Rb2CdHgF6 (Fm-3m)
functional: WC
unit-cell volume: 719.0 Å³
number of formula units Z: 4

Hg4MgSTe4 (Imm2)
functional: SOGGA11
unit-cell volume: 715.7 Å³
number of atoms in the cell: 20
volume per atom: 35.79 Å³

A15 IrV3
functional: r2SCAN
unit-cell volume (8 atoms): 107.6 Å³

InBP2 (P-4m2)
functional: PBEsol
unit-cell volume: 70.09 Å³
number of atoms in the cell: 4

CrFe3O16V4 (C2)
functional: r2SCAN+U
unit-cell volume (Z = 2): 577.9 Å³

NbS5Ta (Immm)
functional: r2SCAN
unit-cell volume (28 atoms): 689.6 Å³

omega-phase niobium
functional: EAM (force field)
unit-cell volume: 55.62 Å³
number of atoms in the cell: 3

tetragonal lanthanum dicarbide
functional: r2SCAN+rVV10
unit-cell volume: 101.7 Å³
number of atoms in the cell: 6
volume per atom: 16.95 Å³

vanadium monoselenide (R-3m)
functional: r2SCAN+rVV10
unit-cell volume (hexagonal axes): 111.6 Å³
number of formula units Z: 3

FeGaZn (P-3m1)
functional: r2SCAN
unit-cell volume (6 atoms): 80.70 Å³

CaRu2SiGe (I4mm)
functional: optPBE-vdW
unit-cell volume: 178.4 Å³
number of formula units Z: 2

y-yttrium disilicate
functional: PET-OMat-S (machine-learned potential)
unit-cell volume: 290.4 Å³
number of atoms in the cell: 22